First-principles data

At the r²SCAN+rVV10 level, TlAgSbBr6 (P-31c, #163) shows a ρλ along the worst axis of 72.9 ×10⁻¹⁶ Ω m².

According to r²SCAN, NiPt2Zn3 (P4/mmm, #123) has a ρλ along the worst axis of 12.7 ×10⁻¹⁶ Ω m².

At the r²SCAN level, LaCuAl2Si (I4mm, #107) shows a ρλ along the worst axis of 40.9 ×10⁻¹⁶ Ω m².

At the r²SCAN level, SrCaAu2 (Amm2, #38) shows a ρλ along the worst axis of 19.6 ×10⁻¹⁶ Ω m².

According to r²SCAN, HfTi6Sn (Amm2, #38) has a ρλ along the worst axis of 32.4 ×10⁻¹⁶ Ω m² and a spin polarization P of the electric current of 31 %.

At the r²SCAN level, Zr2Pd2CuAuIn2 (P-4m2) shows a ρλ along the worst axis of 17.9 ×10⁻¹⁶ Ω m².

At the r²SCAN level, In3Ga (P4/mmm, #123) shows a ρλ along the worst axis of 7.53 ×10⁻¹⁶ Ω m².

At the r²SCAN level, Rb2CmO3 (C2/m) shows a ρλ along the worst axis of 107 ×10⁻¹⁶ Ω m² and a spin polarization P of the electric current of 100 %.